{"formula": "I4/mcm Fe2B(101) on Pnma Ca2GeO4(100)", "xc": "r2SCAN+rVV10", "shortest distance across the interface [Å]": 2.01, "interface dipole [eV]": 2.41}
{"formula": "Re(10-10) on BaGeO3(001), fit 2", "xc": "r2SCAN+rVV10", "shortest distance across the interface [Å]": 2.21, "interface dipole [eV]": 3.62}
{"formula": "Y2C(0001) on Cu2O(111)", "xc": "r2SCAN+rVV10", "shortest distance across the interface [Å]": 2.17, "interface dipole [eV]": -0.11}
{"formula": "SrTl(111) on AgCoO2(0001)", "xc": "r2SCAN+rVV10", "shortest distance across the interface [Å]": 2.39, "interface dipole [eV]": -1.11}
{"formula": "TmMg(111) on CdF2(111), fit 3", "xc": "r2SCAN+rVV10", "shortest distance across the interface [Å]": 1.85, "interface dipole [eV]": -0.719}
{"formula": "Y3Ge4(001) on Ge2ON2(100)", "xc": "r2SCAN+rVV10", "shortest distance across the interface [Å]": 2.07, "interface dipole [eV]": -4.18}
{"formula": "Pm-3m VIr3(110) on Pnma CaTiO3(100)", "xc": "r2SCAN+rVV10", "shortest distance across the interface [Å]": 1.76, "interface dipole [eV]": 0.12}
{"formula": "Ag(111) on SnS2(0001)", "xc": "r2SCAN+rVV10", "shortest distance across the interface [Å]": 2.52, "interface dipole [eV]": -0.558}
{"formula": "Pmmn Cu3Al(001) on R-3m B(10-11)", "xc": "r2SCAN+rVV10", "shortest distance across the interface [Å]": 2.07, "interface dipole [eV]": 0.22}
{"formula": "Er(0001) on GaSb(110)", "xc": "r2SCAN+rVV10", "shortest distance across the interface [Å]": 2.81, "interface dipole [eV]": -0.91}
{"formula": "Pd3S(001) on LiAlGe(110)", "xc": "r2SCAN+rVV10", "shortest distance across the interface [Å]": 2.34, "interface dipole [eV]": 1.04}
{"formula": "PdAs2(111) on rhombohedral Al2O3(0001)", "xc": "r2SCAN+rVV10", "shortest distance across the interface [Å]": 2.02, "interface dipole [eV]": 0.295}
{"formula": "Rh(110) on rhombohedral LaAlO3(10-14)", "xc": "r2SCAN+rVV10", "shortest distance across the interface [Å]": 2.06, "interface dipole [eV]": 0.396}
{"formula": "I4/mmm Pt2Si(112) on I4/mmm Bi2O2Se(103)", "xc": "r2SCAN+rVV10", "shortest distance across the interface [Å]": 1.74}
{"formula": "Al(111) on GaAsO4(01-12)", "xc": "r2SCAN+rVV10", "shortest distance across the interface [Å]": 1.81}
{"formula": "Ti2AlC(0001) on cubic LaAlO3(110)", "xc": "r2SCAN+rVV10", "shortest distance across the interface [Å]": 2.00, "interface dipole [eV]": 1.80}
{"formula": "Ta2Ni(110) on As2Se3(010)", "xc": "r2SCAN+rVV10", "shortest distance across the interface [Å]": 2.45, "interface dipole [eV]": -0.733}
{"formula": "TaSe3(001) on ferroelectric orthorhombic HfO2(110)", "xc": "r2SCAN+rVV10", "shortest distance across the interface [Å]": 2.82, "interface dipole [eV]": 0.15}
{"formula": "Im-3m K(110) on P42/mnm ZnF2(100)", "xc": "r2SCAN+rVV10", "shortest distance across the interface [Å]": 2.46, "interface dipole [eV]": -2.22}
{"formula": "Nb3Te(100) on AlGa3N4(010) [wurtzite (11-20)]", "xc": "r2SCAN+rVV10", "shortest distance across the interface [Å]": 1.96, "interface dipole [eV]": -0.70}
{"formula": "ScAl3(110) on MgAl2O4(110)", "xc": "r2SCAN+rVV10", "shortest distance across the interface [Å]": 2.02, "interface dipole [eV]": -0.02}
{"formula": "LaZn(100) on BiOF(001)", "xc": "r2SCAN+rVV10", "shortest distance across the interface [Å]": 2.41}
{"formula": "cubic TaN(100) on Ba3P4(100)", "xc": "r2SCAN+rVV10", "shortest distance across the interface [Å]": 2.68}
{"formula": "Ti5Si3(10-10) on ZnTe(110)", "xc": "r2SCAN+rVV10", "shortest distance across the interface [Å]": 2.56, "interface dipole [eV]": -0.64}
{"formula": "SiO2(100) (I-42d) on AlGaAs2(100) [zincblende (110)]", "xc": "r2SCAN+rVV10", "shortest distance across the interface [Å]": 1.73}
{"formula": "P63/mmc RhTe(10-10) on Pnma SrGd2O4(001)", "xc": "r2SCAN+rVV10", "shortest distance across the interface [Å]": 2.11, "interface dipole [eV]": 1.09}
{"formula": "V2AlC(0001) on cubic C(111)", "xc": "r2SCAN+rVV10", "shortest distance across the interface [Å]": 2.05}
{"formula": "Cu(100) on cubic CsPbBr3(100)", "xc": "r2SCAN+rVV10", "shortest distance across the interface [Å]": 2.59, "interface dipole [eV]": 0.261}
{"formula": "P-3m1 Ta2C(01-11) on Fm-3m PbS(100)", "xc": "r2SCAN+rVV10", "shortest distance across the interface [Å]": 2.47}
{"formula": "Zr3Si(100) on MgGeP2(100)", "xc": "r2SCAN+rVV10", "shortest distance across the interface [Å]": 2.48, "interface dipole [eV]": -1.66}
{"formula": "Pt(100) on Cs2P3(111)", "xc": "r2SCAN+rVV10", "shortest distance across the interface [Å]": 2.22, "interface dipole [eV]": 4.22}
{"formula": "InGaP2(100) [zincblende (110)] on Ba2In2O5(100)", "xc": "r2SCAN+rVV10", "shortest distance across the interface [Å]": 2.06, "interface dipole [eV]": 0.66}